DFT results

At the r2SCAN with HSE06 band edges level, a C substitutional on P in P₂Pd (No. 15) (in the growth that favours it most) shows a formation energy with Fermi level at valence band top (charge 0) of 3.06 eV and a formation energy with Fermi level at valence band top (charge -1) of 3.08 eV.
According to r2SCAN + spin-orbit coupling, electrons in Na2S4O6·2H2O (C2) has a Seebeck coefficient at 600 K (doping 1e+18 per cm³) of -719 μV/K, a Seebeck coefficient at 600 K (doping 1e+19 per cm³) of -521 μV/K, a Seebeck coefficient at 600 K (doping 1e+20 per cm³) of -321 μV/K and a Seebeck coefficient at 600 K (doping 1e+21 per cm³) of -109 μV/K.
According to r2SCAN+rVV10 and r2SCAN, CuGaGeTe₄ (No. 82) has an elastic constant (C11) of 60.9 GPa, an elastic constant (C12) of 30.0 GPa, an elastic constant (C13) of 28.6 GPa, an elastic constant (C33) of 60.3 GPa, an elastic constant (C44) of 30.6 GPa and an elastic constant (C66) of 34.8 GPa.
According to r2SCAN, HfMgO₆W (No. 102) (at 600 K) has a frequency below which heat is carried (50%) of 65 cm-1 and a frequency below which heat is carried (90%) of 208 cm-1.
At the PBEsol+SOC level, B₂Ir₃U (No. 191) (+0.5% uniaxial strain along [0001]) shows a calculated band gap of 0.00 eV. In the lab, unstrained B2Ir3U (phase not stated) shows a band gap of 0 eV (a metal, no gap).
At the r2SCAN level, Ni3Sn (Pmmn) shows a nearest neighbours (Ni–Ni) of 2.51 Å and a nearest neighbours (Ni–Sn) of 2.59 Å.
According to r2SCAN, Al₃Au₂Ba₃ (No. 63) has a nearest neighbours (Au–Al) of 2.60 Å, a nearest neighbours (Ba–Al) of 3.35 Å and a nearest neighbours (Ba–Au) of 3.47 Å.
At the r2SCAN level, RuTi₂Zn (No. 123) (+2% uniaxial strain along [001]) shows a density of states within about 0.2 eV of the Fermi level of 0.407 states/eV per atom, a mean Fermi velocity of 3.214 10⁵ m/s, an energy relative to the unstrained cell of 2.406 meV/atom and a uniaxial stress, positive in tension of 2.469 GPa.
According to r2SCAN, AuHf₃Pd₁₂ (No. 123) has a plasma frequency of 3.68 eV, a rms Fermi velocity of 5.91 ×10⁵ m/s, a resistivity times mean free path of 23.7 ×10⁻¹⁶ Ω m², a lowest plasma frequency of 2.47 eV, a highest plasma frequency of 4.15 eV and a resistivity times mean free path along best axis of 19.1 ×10⁻¹⁶ Ω m².
According to r2SCAN, CIrV₂ (No. 166) has a formation energy of -0.63 eV per atom.
According to r2SCAN+rVV10 with HSE06 band edges, a Fe substitutional on Li in AsBa₂Li₂Sb (No. 187) (site 1d at 1/3 2/3 0.5) has a unpaired electrons (charge +1) of 4 and a unpaired electrons (charge 0) of 3.
At the r2SCAN level, BaSr₂Zn₂ (No. 15) shows a bulk modulus of 15 GPa.
At the r2SCAN+rVV10 level, C₁₇H₁₄S (No. 2) shows a mean electron effective mass of 2.90 electron masses.
At the optB88-vdW level, B19 TiPd (Pmma) shows a calculated band gap of 0.00 eV.
According to r2SCAN, Dy₆IO₁₂ (No. 148) has a volume of 13.7 Å³ per atom.
At the HSE06 level, Bi-doped type-B NiSi₂/Si(111) interface (Bi on Si site) (1.95×10¹⁴ per cm²) (remark: a nearly equal site gives another shift; an idealized interface; the same calculation in r2SCAN failed its lab check) shows an electron barrier of 0.46 eV and a hole barrier of 0.69 eV.